Simulation summary

Formula & Functional & Remark & Transition-state energy with the helper on nitride [eV] \\
\hline
HF with TFA additive at 120 °C, 15000 Pa & B3LYP-D3(BJ) & the pressure is the additive's, beside 1,000 Pa of HF & -0.45 \\